Task: estimate the r²SCAN+U result for monoclinic CoLi2O8S2 (absolute temperature 600 K).
Answer: 3rd-order/2nd-order force ratio in percent for thermal displacements with classical statistics 19, 4ph percentage of the scattering rate of heat-carrying modes 30 and percentage of κ_lat carried by phonon coherences 34